DFT results

3C-silicon carbide(110) surface [F-43m] (H-passivated thin film, t = 7.7 Å) was studied in DFT (PBE), where its calculated band gap equals 2.09 eV. In experiments on bulk SiC (3C, F-43m), the band gap is 2.36 eV (298 K).